First-principles data

| crystal | space group | case | theory | remark | result | measured |
|---|---|---|---|---|---|---|
| Pb4SSeTe2 | R-3m | - | r2SCAN | - | lowest zone-center optical phonon frequency (negative if imaginary) 12.20 cm^-1 | - |
| TiN | - | biaxial ε$_∥$ = +1.5%, (001) plane | HSE06 | - | calculated band gap E$_g$ 0.00 eV | unstrained TiN (rock-salt (B1), Fm-3m): band gap = 0 eV (a metal, no gap) |
| BaAg8Se6 | R-3 | - | r2SCAN+rVV10 | - | Ag 4d partial density of states at the Fermi level per eV per Ag atom 0.30; Ba 5d partial density of states at the Fermi level per eV per Ba atom 0.20; Se 4p partial density of states at the Fermi level per eV per Se atom 1.29 | - |
| YMgNi$_2$Ga$_2$ | P$\bar{3}$m1, trigonal | - | r2SCAN | - | mean Bader basin volume V$_{Bader}$ of Y 16.3 Å³; mean Bader basin volume V$_{Bader}$ of Mg 5.3 Å³; mean Bader basin volume V$_{Bader}$ of Ni 18.8 Å³; mean Bader basin volume V$_{Bader}$ of Ga 20.2 Å³ | - |
| BaSrPdAg | F$\bar{4}$3m, cubic | - | r2SCAN | - | average Bader charge of Ba 1.13 e; average Bader charge of Sr 1.31 e; average Bader charge of Pd -1.42 e; average Bader charge of Ag -1.01 e | - |
| Sr$_2$ZnRhO$_6$ | I4/m, tetragonal | - | r2SCAN+SOC | - | MAE density 0.21 MJ/m³; MCA energy 0.16 meV per magnetic atom | - |
| BaInGeF | P4/nmm, tetragonal | - | r2SCAN+SOC | The undoped crystal's own electrons and holes change the coefficient by 10 μV/K or more up to 10²⁰ per cm³ at 300 K, up to 10²¹ at 600 K and up to 10²¹ at 900 K, and the second set's often at heavier doping and lower temperature too. Those values, of which some even have their sign reversed, hang on the overlap, and on giving electrons and holes the same relaxation time. r2SCAN can close a real gap. HSE06 gives these bands no gap | intrinsic carrier concentration n$_i$ at room temperature 2e+20 per cm³; intrinsic carrier concentration n$_i$ at T = 600 K 2.7e+20 per cm³; intrinsic carrier concentration n$_i$ at T = 900 K 3.5e+20 per cm³ | - |
| Cd$_3$BeS$_2$Te$_2$ | Pm, monoclinic | - | PBEsol | - | calculated band gap E$_g$ 0.37 eV | - |
| pyrochlore-type Sc$_2$Si$_2$O$_7$ | - | neutral O vacancy defect, 48f position, fractional coordinates 0.43, 0.12, 0.12, oxygen-rich environment | r2SCAN | - | ΔE$_f$ 6.83 eV | - |
| Y$_2$AgZn$_2$ | C2/m, monoclinic | - | r2SCAN | - | C$_{abs}$/V of a small sphere in water (400–700 nm) 27 μm²/μm³; C$_{abs}$/V of a small sphere in water (700–1350 nm) 5.2 μm²/μm³ | - |
| BaTb$_2$Mn$_2$O$_7$ | C2/m, monoclinic | - | HSE06 | 4f moments left out | largest sphere-integrated Mn moment magnitude 3.49 Bohr magnetons | - |
| Sn$_5$Ge$_2$Si$_9$ | P1, triclinic | Ga substitutional on Ge (next to 1 Ge, 1 Si and 2 Sn), 1 in every 4 substituted | r2SCAN | - | calculated E$_{gap}$ (HOMO-LUMO) 0.000 eV | - |